According to r²SCAN, orthorhombic Ca$_3$Pd$_3$Cu (space group Cmcm) has a bulk modulus B of 65 GPa.

At the r2SCAN0 level, monoclinic dipotassium disilicate (K$_2$Si$_2$O$_5$) (space group Cc) shows a formation energy from the elements of -2.78 eV/atom. When it is measured, the formation enthalpy is -2508.7 kJ/mol (monoclinic, 298 K).

At the r²SCAN level, monoclinic Sr$_2$ScSbO$_6$ (space group C2/m) shows a conduction-band effective mass of 0.60 m_0.

According to r2SCAN+rVV10, tetragonal FeNi$_2$Cu (space group P4/mmm) has a V/N of 10.9 Å³/atom.

At the r²SCAN level, tetragonal SmIrSi$_3$ (space group I4mm) shows a Fermi-level DOS projected onto Sm 5d orbitals (per eV per Sm atom) of 0.25, a Fermi-level DOS projected onto Ir 5d orbitals (per eV per Ir atom) of 0.24 and a Fermi-level DOS projected onto Si 3p orbitals (per eV per Si atom) of 0.20.

According to r²SCAN, orthorhombic Os$_3$Ir (space group Pmmn) has a bulk modulus B of 420 GPa.

According to r2SCAN+rVV10, cubic Sc$_2$RuRh (space group Fm$\bar{3}$m) has a formation energy from the elements of -0.84 eV/atom.

At the r2SCAN + SOC level, hole transport in orthorhombic In$_2$Te$_2$S (space group Imm2) shows a thermopower S with 1e+18 carriers/cm³ at 900 K of 687 uV/K, a thermopower S with 1e+19 carriers/cm³ at 900 K of 491 uV/K, a thermopower S with 1e+20 carriers/cm³ at 900 K of 305 uV/K and a thermopower S with 1e+21 carriers/cm³ at 900 K of 154 uV/K.